We ran HSE06 hybrid DFT on CaTi₂Pt₂ (I4/mmm) and found that its unit cell volume (10 atoms) is 199.9 Å³.

When YPt₄Ge₁₂ (Im3̄) is calculated with GGA-PBEsol, the unit cell volume (34 atoms) is 635.8 Å³ and the volume per atom is 18.70 Å³.

We ran r2SCAN meta-GGA on Mg₃In₂Se₆ (Cc) and found that its unit cell volume (44 atoms) is 1237 Å³ and its volume per atom is 28.12 Å³.

When spinel zinc gallate (Fd3̄m) is calculated with GGA-PBEsol, the unit cell volume (56 atoms) is 582.7 Å³.

When aluminum phosphide (Cmc2₁) is calculated with r2SCAN meta-GGA, the unit cell volume is 886.8 Å³, the number of atoms in the cell is 40 and the volume per atom is 22.17 Å³.

We ran revPBE+D3 on chromic sulfate (R3̄) (remark: D3 may have made this false) and found that its unit cell volume (hexagonal axes, Z = 6) is 1304 Å³.

When MgZn₄S₅ (I4̄) is calculated with r2SCAN meta-GGA, the unit cell volume is 403.1 Å³, the number of formula units Z is 2 and the volume per atom is 20.16 Å³.

When Zr₄TiN₅ (C2/m) is calculated with r2SCAN meta-GGA, the unit cell volume is 273.1 Å³, the number of formula units Z is 2 and the volume per atom is 13.66 Å³.

When YRhPtIn (F4̄3m) is calculated with r2SCAN meta-GGA, the unit cell volume is 298.2 Å³ and the number of atoms in the cell is 16.

We ran r2SCAN meta-GGA on Na5GdO4 (Pmmn) and found that its unit cell volume is 323.8 Å³ and its number of atoms in the cell is 20.

We ran HISS on Ga₄AlAs₅ (I4̄) and found that its unit cell volume (20 atoms) is 449.7 Å³ and its volume per atom is 22.48 Å³.

When Ti₅HfN₆ (P3̄m1) is calculated with HSE06 hybrid DFT, the unit cell volume (12 atoms) is 116.4 Å³.

When nitratine (sodium nitrate) is calculated with MACE-MPA-0 (machine-learned potential), the unit cell volume (hexagonal axes, 30 atoms) is 398.6 Å³.

We ran HSE06 hybrid DFT on La₈OsV₇O₃₂ (P1) and found that its unit cell volume is 672.0 Å³ and its number of formula units Z is 1.

We ran r2SCAN+rVV10 on Nb4N5 (I4/m) and found that its unit cell volume (Z = 2) is 201.6 Å³.

When indium(III) sulfide (Cc) is calculated with PET-OMAD-S (machine-learned potential), the unit cell volume is 509.5 Å³ and the number of atoms in the cell is 20.